Pd<sub>6</sub>Ag<sub>2</sub>BP (R-3) by r²SCAN -> R(450 nm) 53 %, R(550 nm) 52 %, R(633 nm) 54 %, R(650 nm) 54 %
CaCu2SiTeSe3 (Cm), (110) surface by r²SCAN -> surface energy γ 0.36 J m-2
Ru2AlSi (Fm-3m), +1% uniaxial strain along [110] by GGA-PBEsol -> lowest zone-center optical phonon frequency (negative if imaginary) 185.9 cm⁻¹
Dy<sub>3</sub>CuGeSe<sub>7</sub> (P6<sub>3</sub>) by r²SCAN -> stiffness matrix element C<sub>11</sub> 110 GPa, stiffness matrix element C<sub>12</sub> 38.4 GPa, stiffness matrix element C<sub>13</sub> 46.1 GPa, stiffness matrix element C<sub>33</sub> 56.4 GPa, stiffness matrix element C<sub>44</sub> 32.4 GPa